DFT results

Task: estimate the r²SCAN result for hexagonal barium cobalt orthosilicate in P63, No. 173 (remark: the magnetic order is undecided).
Answer: total magnetic moment per formula unit 0.00 μB

Task: estimate the AM05 result for cubic vanadium dioxide in Fm-3m, No. 225 (remark: another spin order may be lower).
Answer: net magnetic moment 1.00 μB per formula unit

Q: What does r2SCAN+rVV10 give for InO(NO3) in P2/c?
A: The magnetic moment is 0.00 μB/formula unit.

Q: What does r²SCAN give for monoclinic BeSnAsP in Cc, No. 9?
A: The net magnetic moment is 0.00 μB/formula unit.

Task: estimate the r²SCAN result for antiperovskite CoNi3N.
Answer: net magnetic moment 3.17 μB/formula unit

Q: What does r²SCAN give for tetragonal PrRuSi in P4/nmm, No. 129 (remark: 4f moments left out)?
A: The total spin moment per formula unit is 0.00 μB.

Task: estimate the LDA result for cubic MnNbZn4 in F-43m, No. 216 (remark: another spin order may be lower).
Answer: magnetic moment 0.73 μB per formula unit

Task: estimate the r2SCAN+D4 result for monoclinic VSe2I2 in C2/m, No. 12.
Answer: magnetic moment 0.00 μB per formula unit